Calculated properties

Crystal  Symmetry  Method  Calculated band gap [eV]
YEu  P-3m1  r²SCAN  0.00
GaPdSc  Pnma  PBEsol+DMFT  0.00